{"compound": "Co₁₃Au₂Ni₁₂", "space_group": "Cm, #8", "system": "close pair", "method": "EAM (force field)", "interaction energy of the pair (negative for attraction) [eV]": 0.089}
{"compound": "Re₃Cl₈F", "space_group": "C2/m, #12", "system": "middle pair", "method": "r²SCAN+rVV10", "remark": "doubtful: the cell may not be fully relaxed", "interaction energy of the pair (negative for attraction) [eV]": -0.019}
{"compound": "Na₇PbLi₈S₈", "space_group": "Cm, #8", "system": "far pair", "method": "PBEsol", "interaction energy of the pair (negative for attraction) [eV]": -0.303}
{"compound": "Ta₉As₂Te₁₆", "space_group": "P1, #1", "system": "far pair", "method": "HSE06+D3(BJ)", "remark": "doubtful: it includes the strain energy of another functional's geometry", "interaction energy of the pair (negative for attraction) [eV]": 0.000}